First-principles data

At the HSE06 level, Mg3Ta3Nb3O11 (#156) shows a calculated least direct gap of 1.67 eV.

According to HISS, Sc3In3Al2N8 (#10) has a calculated band gap of 3.9 eV.

According to r2SCAN, Ta5S8 (P63/mmc) has a largest atomic moment of 0.69 μB, a magnetisation of 0.06 T, a size of the spin polarisation at Fermi level of 74 % and a lead of parallel spins over the best other order of 14 meV per magnetic atom.

At the HSE06 + SOC level, hole transport in copper(I) dicyanamide (CuC2N3) (#63) shows a highest power factor over relaxation time (300 K) of 30 ×10¹⁰ W/(m K² s), a highest power factor over relaxation time (600 K) of 64 ×10¹⁰ W/(m K² s) and a highest power factor over relaxation time (900 K) of 84 ×10¹⁰ W/(m K² s).

At the r2SCAN level, ordered Ba0.5Sr0.5Al2 (#216) shows a states at the Fermi level of 0.48 per eV per atom.

At the r2SCAN level, Ag3P11 (#8) shows a static dielectric constant of 11.

At the BEEF-vdW level, the Nb5Al (010) surface (#65) (6.8 Å slab) (remark: doubtful: it includes the strain energy of another functional's geometry) shows a surface energy of 2.6 J/m2.

At the PBEsol level, Ga6P5Sb (Cm) shows a longitudinal speed of sound in a polycrystal of 5.471 km/s, a transverse speed of sound in a polycrystal of 3.229 km/s and an elastic Debye temperature of 383.5 K.

At the r2SCAN level, SrCa7Mn7TiO24 (#160) shows a Curie Weiss temperature of -471 K.

At the PBEsol+DMFT level, Ti4Ir2Co (R-3m) shows a largest lasting moment of a d shell in the paramagnet of 0.498 μB, a largest instantaneous moment of a d shell of 1.610 μB and a mass enhancement of the quasiparticles of 1.419.

According to r2SCAN, TlGeF5 (#15) has a hole mass (at 2° from c) of 1.5 m_e, a hole mass (at 2° from the normal to the bc plane) of 17 m_e and a hole mass (along b) of 30 m_e.

At the r2SCAN level, the MoMn2B4 (112) surface (#71) (top layer B, then MnB) shows a surface energy of 2.0 J/m2.